Simulation summary

## KTl₂F₇ [Cmmm, orthorhombic]
hybrid DFT (HSE06) results
E_form: -2.11 eV per atom

## Pb₂MgNpO₆ [C2/m, monoclinic]
r²SCAN+U results
E_form: -2.32 eV per atom

## Rh7Pt2 [P-31m]
DFT (r2SCAN) results
E_form: -0.01 eV per atom

## Ba₂Mn₂S₅ [P4/mmm, tetragonal]
DFT (r2SCAN) results
E_form: -1.54 eV per atom

## Sr₂Ag₆P₅ [I4/mmm, tetragonal]
DFT (r2SCAN) results
E_form: -0.38 eV per atom

## LiTa₂NbO₈ [C2, monoclinic]
rev-vdW-DF2 results
remark: doubtful: it includes the strain energy of another functional's geometry
E_form: -2.89 eV per atom

## Zr₄Ta₄Ag₃Au [I4mm, tetragonal]
rVV10 results
remark: doubtful: it includes the strain energy of another functional's geometry
E_form: -0.11 eV per atom

## ordered Zn₀.₅Cd₀.₅H₂F₄ [F222, orthorhombic]
DFT (LDA) results
remark: doubtful: it includes the strain energy of another functional's geometry
E_form: -2.27 eV per atom

## MnCu₅ [Amm2, orthorhombic]
hybrid DFT (HSE06) results
remark: not the ground state; doubtful: it includes the strain energy of another functional's geometry
E_form: 0.08 eV per atom

## Ti₅Sn [Cmcm, orthorhombic]
DFT (r2SCAN) results
E_form: -0.20 eV per atom

## InAl₃NSb₃ [R3m, rhombohedral]
SCAN results
remark: doubtful: it includes the strain energy of another functional's geometry
E_form: -0.16 eV per atom

## ordered GaP₀.₂₅Sb₀.₇₅ [R3m, rhombohedral]
PET-MAD-S 1.6 (machine-learned potential) results
E_form: -0.25 eV per atom